Computed values

zinc-blende GeSi (space group F-43m), interstitial Mn by r²SCAN with HSE06 band edges -> zero phonon line (hole capture at charge 0) 0.70 eV, relaxation energy (hole capture at charge 0) 0.12 eV, mean phonon energy (hole capture at charge 0) 34 meV, lower bound on the Huang Rhys factor (hole capture at charge 0) 3.5, classical barrier to nonradiative capture (hole capture at charge 0) 0.70 eV, emission peak if radiative (hole capture at charge 0) 0.58 eV
ordered Ta$_{2}$Ge$_{0.5}$Si$_{0.5}$ (space group No. 97) by DFT (PBEsol) -> density of states within about 0.2 eV of the Fermi level 0.568 states/eV per atom, shear modulus (Hill average) 107.0 GPa, Young's modulus (Hill average) 276.6 GPa, elastic constant C11 334.2 GPa, elastic constant C12 176.8 GPa, elastic constant C13 163.2 GPa
ScLu$_{15}$O$_{24}$ (space group No. 5), at 300 K by r2SCAN meta-GGA -> lattice thermal conductivity 11 W/(m K), isotopically pure lattice thermal conductivity 11 W/(m K), lattice thermal conductivity in 100 nm grains 4.9 W/(m K), lattice thermal diffusivity 4.4 mm²/s, isochoric heat capacity 2.42 MJ/(m³ K), heat capacity weighted anharmonic linewidth percent of frequency 1.3
InGeS$_{3}$ (space group No. 12) by HSE06 hybrid DFT -> electronic permittivity 6.62, refractive index 2.57, birefringence 0.229, reflectance below the gap 0.194, electronic polarisability 17.6 Å³ per formula unit
YP5 (space group P21/m), at 300 K by r2SCAN meta-GGA -> cubic forces at classical thermal displacements percent of harmonic 16, four phonon percent of heat carrying phonons scattering 3, tunnelling percent of conductivity 1
ScErS$_{3}$ (space group No. 62) by r2SCAN meta-GGA -> strongest infrared line 240 cm-1, strongest infrared line's intensity 650 km/mol, total infrared intensity 3566 km/mol, highest polar longitudinal frequency 406 cm-1
WC(10$\bar{1}$0) (P$\bar{6}$m2) deposited on Cu(100) (Fm$\bar{3}$m) by r²SCAN+rVV10 -> work of separation 3.59 J/m², shortest distance across 1.91 Å, contact potential 0.938 eV
ScFeF$_{6}$ (space group No. 148) by r²SCAN+U and HSE06 -> electronic permittivity 2.27, ionic permittivity 5.77, refractive index 1.51, birefringence 0.012, reflectance below the gap 0.041, electronic polarisability 7.97 Å³ per formula unit
SnZrIr$_{2}$ (space group No. 194) by r2SCAN meta-GGA -> states at Fermi level with spin-orbit coupling 0.56 per eV per atom
Tl$_{3}$H$_{2}$Br (space group No. 71), at 1.5 GPa by HSE06 hybrid DFT -> volume 22.5 Å³ per atom
V$_{4}$NiCuO$_{12}$ (space group No. 5) by r²SCAN+U -> elastic constant (C44) 30.0 GPa, elastic constant (C55) 34.8 GPa, elastic constant (C66) 47.6 GPa, elastic constant (C15) -6.7 GPa, elastic constant (C25) -9.7 GPa, elastic constant (C35) -6.3 GPa
hexagonal Rb$_{3}$Sb (space group No. 194), positive charge carriers (holes) by r²SCAN with spin–orbit coupling (remark: The undoped crystal's own electrons and holes change the coefficient by 10 μV/K or more up to 10¹⁹ per cm³ at 600 K and up to 10²⁰ at 900 K, and the second set's often at heavier doping and lower temperature too. Those values, of which some even have their sign reversed, hang on the gap, and on giving electrons and holes the same relaxation time. r2SCAN usually makes a gap too narrow. HSE06 gives these bands a gap of 0.59 eV) -> Seebeck coefficient at 300 K (doping 1e+18 per cm³) 753 μV/K, Seebeck coefficient at 300 K (doping 1e+19 per cm³) 556 μV/K, Seebeck coefficient at 300 K (doping 1e+20 per cm³) 359 μV/K, Seebeck coefficient at 300 K (doping 1e+21 per cm³) 165 μV/K
ordered W$_{0.5}$Mo$_{0.5}$Te$_{2}$ (space group No. 35) by HSE06 with spin–orbit coupling -> undoped conductivity over relaxation time (a, 600 K) 0.00028 ×10¹⁸ per Ω m s, undoped conductivity over relaxation time (a, 900 K) 0.017 ×10¹⁸ per Ω m s, undoped conductivity over relaxation time (b, 600 K) 0.00012 ×10¹⁸ per Ω m s, undoped conductivity over relaxation time (b, 900 K) 0.0075 ×10¹⁸ per Ω m s, undoped conductivity over relaxation time (c, 600 K) 0.00034 ×10¹⁸ per Ω m s, undoped conductivity over relaxation time (c, 900 K) 0.021 ×10¹⁸ per Ω m s
In$_{3}$AsSe$_{3}$ (space group No. 31) by r²SCAN with spin–orbit coupling (remark: The undoped crystal's own electrons and holes change the coefficient by 10 μV/K or more up to 10¹⁸ per cm³ at 600 K and up to 10¹⁹ at 900 K, and the second set's often at heavier doping and lower temperature too. Those values, of which some even have their sign reversed, hang on the gap, and on giving electrons and holes the same relaxation time. r2SCAN usually makes a gap too narrow. HSE06 gives these bands a gap of 1.01 eV) -> undoped Seebeck coefficient (300 K) -706 μV/K, undoped Seebeck coefficient (600 K) -353 μV/K, undoped Seebeck coefficient (900 K) -244 μV/K
Y4Te3S (space group R-3m) by r²SCAN+rVV10 -> field gradient Vzz (S) -1.49 ×10²¹ V/m², field gradient's asymmetry (S) 0.00, quadrupole coupling size (S) 2.51 MHz, highest NQR line (S) 1.25 MHz
CuSn2SeS3 (space group R-3m) by HSE06 hybrid DFT -> computed band gap with spin-orbit coupling 0.00 eV